crystal, space group, theory, result
ZrMo3S4Se2Te2, P1, r²SCAN+D3(BJ), unit cell volume (Z = 1) 252.6 Å³
Y2FeAu, P4/mmm, SevenNet-0 (machine-learned potential), unit cell volume (4 atoms) 87.62 Å³
chalcopyrite As2CdSn, -, DFT-r2SCAN, unit cell volume 453.9 Å³; number of atoms in the cell 16
rhombohedral O24P6Sn2Ti3V, R3, r²SCAN+U, "unit cell volume (hexagonal axes, Z = 3) 1432 Å³; volume per atom 13.26 Å³"
monoclinic Au2BaP6Si4Sr, Pm, SevenNet-0 (machine-learned potential), unit cell volume 333.6 Å³; number of formula units Z 1; volume per atom 23.83 Å³
trigonal Mg2SeTe, P3m1, CHGNet 0.3.0 (machine-learned potential), unit cell volume 122.3 Å³; number of formula units Z 1
orthorhombic BCFeV, Cmcm, DFT-r2SCAN, unit cell volume (Z = 4) 135.4 Å³
L12 Fe3Pt, -, PET-OMat-S (machine-learned potential), unit cell volume (Z = 1) 52.24 Å³